Calculated properties

monoclinic HgNiF<sub>4</sub> [No. 14] was studied in PBE+U, where its volume of the conventional unit cell (24 atoms) equals 345.8 Å³. trigonal HfZrSnO6 [P3m1] was studied in SevenNet-0 (machine-learned potential), where its volume of the conventional unit cell (Z = 1) equals 101.8 Å³. Within DFT-LDA, tetragonal rubidium azide [No. 123] is found to have a volume of the conventional unit cell of 70.91 Å³ and a number of atoms in the cell of 4. SrAl2PbO6 [P4/mmm] was studied in SevenNet-l3i5 (machine-learned potential), where its volume of the conventional unit cell (10 atoms) equals 112.3 Å³. Within SevenNet-0+D3(BJ) (machine-learned potential), rhombohedral La<sub>2</sub>GaAlO<sub>6</sub> [No. 148] is found to have a volume of the conventional unit cell (hexagonal axes) of 342.1 Å³, a number of formula units Z of 3 and a volume per atom of 11.40 Å³. Within DFT (PBE), hexagonal LiOs [No. 187] is found to have a volume of the conventional unit cell of 27.62 Å³ and a number of formula units Z of 1. Within BEEF-vdW, cubic Sr<sub>2</sub>AgAs [No. 225] is found to have a volume of the conventional unit cell of 468.6 Å³ and a number of formula units Z of 4. Within PET-OMAD-S (machine-learned potential), ScGaGe [P63/mmc] is found to have a volume of the conventional unit cell of 104.9 Å³ and a number of formula units Z of 2. Within r2SCAN meta-GGA, tetragonal PdAl<sub>2</sub>Se<sub>4</sub> [No. 111] is found to have a volume of the conventional unit cell of 170.0 Å³ and a number of atoms in the cell of 7. rhombohedral Nb<sub>3</sub>C<sub>2</sub> [No. 167] was studied in r2SCAN meta-GGA, where its volume of the conventional unit cell (hexagonal axes) equals 390.3 Å³, its number of formula units Z equals 6 and its volume per atom equals 13.01 Å³. Within GFN1-xTB (tight binding), In5GaP5Bi [Pmm2] is found to have a volume of the conventional unit cell of 333.2 Å³ and a number of atoms in the cell of 12. tetragonal Y<sub>2</sub>Pt<sub>5</sub>Si<sub>2</sub> [No. 123] was studied in HSE06 hybrid DFT, where its volume of the conventional unit cell equals 153.3 Å³ and its number of atoms in the cell equals 9. trigonal SrMgAu<sub>2</sub>Sn<sub>2</sub> [No. 164] was studied in rev-vdW-DF2, where its volume of the conventional unit cell equals 143.7 Å³, its number of formula units Z equals 1 and its volume per atom equals 23.96 Å³. Within r2SCAN meta-GGA, Ca4MgZn [F-43m] is found to have a volume of the conventional unit cell of 3201 Å³ and a number of atoms in the cell of 96. tetragonal WSO<sub>6</sub> [No. 99] was studied in PET-OMAD-S (machine-learned potential), where its volume of the conventional unit cell (Z = 1) equals 95.86 Å³ and its volume per atom equals 11.98 Å³. Within r2SCAN meta-GGA, monoclinic Ca<sub>2</sub>NiTeO<sub>6</sub> [No. 14] is found to have a volume of the conventional unit cell of 231.6 Å³ and a number of formula units Z of 2. Within SCAN, SbTe [Fm-3m] is found to have a volume of the conventional unit cell of 244.8 Å³, a number of atoms in the cell of 8 and a volume per atom of 30.60 Å³. orthorhombic WTiO<sub>4</sub> [No. 44] was studied in r2SCAN meta-GGA, where its volume of the conventional unit cell (12 atoms) equals 192.7 Å³. trigonal LiBaInCl<sub>6</sub> [No. 149] was studied in PET-MAD-S 1.6 (machine-learned potential), where its volume of the conventional unit cell (9 atoms) equals 251.5 Å³ and its volume per atom equals 27.95 Å³. Na3TaS4 [P-421c] was studied in r2SCANh, where its volume of the conventional unit cell (16 atoms) equals 370.2 Å³. tetragonal MgSnO<sub>2</sub> [No. 99] was studied in SevenNet-0+D3(BJ) (machine-learned potential), where its volume of the conventional unit cell equals 64.25 Å³ and its number of atoms in the cell equals 4. monoclinic Sc<sub>2</sub>YN<sub>3</sub> [No. 12] was studied in PET-OMAD-S (machine-learned potential), where its volume of the conventional unit cell equals 292.5 Å³ and its number of formula units Z equals 4. Cd2P2O7 [C2/m] was studied in r2SCAN+D4, where its volume of the conventional unit cell equals 272.1 Å³ and its number of formula units Z equals 2. Within HSE06 hybrid DFT, rhombohedral LaBiO<sub>3</sub> [No. 148] is found to have a volume of the conventional unit cell (hexagonal axes) of 529.5 Å³ and a number of formula units Z of 6. Within PET-OMAD-S (machine-learned potential), rhombohedral AuScS<sub>2</sub> [No. 166] is found to have a volume of the conventional unit cell (hexagonal axes) of 262.7 Å³, a number of atoms in the cell of 12 and a volume per atom of 21.89 Å³. Within r2SCAN+rVV10, tetragonal KCaP [No. 129] is found to have a volume of the conventional unit cell of 185.0 Å³ and a number of atoms in the cell of 6. BaMo2O6 [Cmcm] was studied in r2SCAN meta-GGA, where its volume of the conventional unit cell equals 502.2 Å³ and its number of atoms in the cell equals 36. Within MACE-MPA-0 (machine-learned potential), trigonal LaZrCo<sub>2</sub>Ge<sub>2</sub> [No. 164] is found to have a volume of the conventional unit cell of 111.7 Å³ and a number of formula units Z of 1. tetragonal Al<sub>2</sub>ScInN<sub>4</sub> [No. 119] was studied in PET-MAD-S 1.6+D3(BJ) (machine-learned potential), where its volume of the conventional unit cell (16 atoms) equals 161.2 Å³. Within revPBE, chalcopyrite TlCuSe<sub>2</sub> is found to have a volume of the conventional unit cell of 441.0 Å³ and a number of atoms in the cell of 16. orthorhombic CrPdP [No. 62] was studied in DFT (PBE), where its volume of the conventional unit cell (12 atoms) equals 169.0 Å³. Within DFT (PBE), rhombohedral SnGa<sub>7</sub> [No. 146] is found to have a volume of the conventional unit cell (hexagonal axes) of 492.1 Å³, a number of formula units Z of 3 and a volume per atom of 20.50 Å³.